Crystal  Space group  Functional  Result
Na2Li8U11W2O44  P-1  r2SCAN with spin–orbit coupling  valence spin splitting 0.00 meV; valence spin splitting coefficient α 0.00 eV Å; conduction spin splitting 0.00 meV; conduction spin splitting coefficient α 0.00 eV Å
Rb5Nb3OF18  I4cm  r2SCAN with spin–orbit coupling  valence spin splitting 0.00 meV; conduction spin splitting 0.00 meV
LiAg2(BF4)F2  P1  r2SCAN with spin–orbit coupling  valence spin splitting 16 meV; valence spin splitting coefficient α 0.13 eV Å; conduction spin splitting 0.00 meV
Ra2Ca(BO3)2  C2/m  r2SCAN with spin–orbit coupling  valence spin splitting 0.00 meV; valence spin splitting coefficient α 0.00 eV Å; conduction spin splitting 0.00 meV; conduction spin splitting coefficient α 0.00 eV Å
SrLaReN4  P21/m  r2SCAN with spin–orbit coupling  valence spin splitting 0.00 meV; valence spin splitting coefficient α 0.00 eV Å; conduction spin splitting 0.00 meV; conduction spin splitting coefficient α 0.00 eV Å
Li2BaTiSe4  I-42m  r2SCAN with spin–orbit coupling  valence spin splitting 12 meV; valence spin splitting coefficient α 0.23 eV Å; conduction spin splitting 2 meV
RbReF8  P4/nmm  r2SCAN with spin–orbit coupling  valence spin splitting 0.00 meV; valence spin splitting coefficient α 0.00 eV Å; conduction spin splitting 0.00 meV; conduction spin splitting coefficient α 0.00 eV Å
NaLi3ZnTeO6  C2  r2SCAN with spin–orbit coupling  valence spin splitting 8 meV; conduction spin splitting 0.00 meV
Cs2CaAt2Cl2  I4/mmm  r2SCAN with spin–orbit coupling  valence spin splitting 0.00 meV; valence spin splitting coefficient α 0.00 eV Å; conduction spin splitting 0.00 meV; conduction spin splitting coefficient α 0.00 eV Å
tetragonal magnesium dihydride  -  r2SCAN with spin–orbit coupling  valence spin splitting 0.00 meV; valence spin splitting coefficient α 0.00 eV Å; conduction spin splitting 0.00 meV; conduction spin splitting coefficient α 0.00 eV Å
Ag2Sn3Te4  C2/m  r2SCAN with spin–orbit coupling  valence spin splitting 0.00 meV; valence spin splitting coefficient α 0.00 eV Å; conduction spin splitting 0.00 meV; conduction spin splitting coefficient α 0.00 eV Å
Li4TlSbO6  C2  r2SCAN with spin–orbit coupling  valence spin splitting 27 meV; conduction spin splitting 0.00 meV